Computed values

compound, space group, method, result
Ga2PN, "P-4m2, tetragonal", PBE, unit cell volume 126.8 Å³; number of atoms in the cell 8
Pb3Ge3S2Se4, "P-3m1, trigonal", LDA, unit cell volume 288.4 Å³; number of atoms in the cell 12
CaMnSiO4, Pnma, HSE06, unit cell volume 359.0 Å³; number of atoms in the cell 28
Ti3MoRu2, "P-3m1, trigonal", PBEsol, unit cell volume (Z = 2) 173.8 Å³